| compound | symmetry | method | remark | total magnetic moment [μB/formula unit] |
|---|---|---|---|---|
| rhombohedral Na₃Sc₃CrSe₈ | R-3m | DFT-r2SCAN | - | 0.00 |
| monoclinic Sc₂RuSi₂ | C2/m | DFT-r2SCAN | - | 0.00 |
| orthorhombic BaSrCaFeO₅ | Imm2 | DFT-HSE06 | another spin order may be lower | 4.00 |
| Li2CaO2 | P-3m1 | DFT-r2SCAN | - | 0.00 |
| TlPbLaSi3O9 | P-1 | DFT-r2SCAN | - | 0.00 |
| tetragonal ScIrFeB₂ | I-4m2 | LDA (VWN) | another spin order may be lower | 1.58 |
| hexagonal Cs₂Te₂ | P6₃/mmc | r2SCAN+rVV10 | - | 0.00 |
| monoclinic MgAlSiN₃ | Cc | DFT-r2SCAN | - | 0.00 |